Calculated properties

Calculations on PbSO4 (space group Pmn2_1, No. 31) with SevenNet-l3i5 (machine-learned potential) yield a cell volume (12 atoms) of 189.6 Å³ and a volume per atom of 15.80 Å³.
Calculations on SnSb2S2Te2 (space group R-3m, No. 166) with r²SCAN yield a volume of the unit cell (hexagonal axes, 21 atoms) of 570.4 Å³ and a volume per atom of 27.16 Å³.
With HSE, we obtain for wurtzite-derived Zn2PN3 a cell volume V (24 atoms) of 251.5 Å³.
Calculations on ZnCsCl3 (space group Amm2, No. 38) with r²SCAN yield a conventional cell volume (Z = 2) of 289.9 Å³.
With GGA-PBEsol, we obtain for AlCo3Fe2 (space group P-3m1, No. 164) a unit cell volume (Z = 1) of 66.72 Å³.
With r²SCAN, we obtain for Ru5MnSi4 (space group P4/mmm, No. 123) (remark: not the ground state) a unit cell volume (Z = 1) of 126.2 Å³.
Calculations on CaCs2H4 (space group I4/mmm, No. 139) with r²SCAN yield a unit cell volume of 326.8 Å³, a number of formula units Z of 2 and a volume per atom of 23.34 Å³.
With r²SCAN, we obtain for ZnLiFrSe2 (space group I-4m2, No. 119) a volume of the conventional unit cell (Z = 2) of 267.4 Å³.
With r²SCAN, we obtain for K2NiF4-type CdCs2Cl4 (space group I4/mmm, No. 139) a cell volume V of 475.3 Å³, a number of formula units Z of 2 and a volume per atom of 33.95 Å³.
Calculations on monoclinic perovskite MnBiO3 (space group C2/c, No. 15) with optB88-vdW yield a unit-cell volume (Z = 8) of 491.6 Å³ and a volume per atom of 12.29 Å³.
With r²SCAN, we obtain for GaRhNiGe (space group R3, No. 146) a volume of the unit cell (hexagonal axes, Z = 12) of 641.3 Å³.
With GGA-PBEsol, we obtain for CuDy2O4 (space group I4/mmm, No. 139) a cell volume of 167.7 Å³ and a number of atoms in the cell of 14.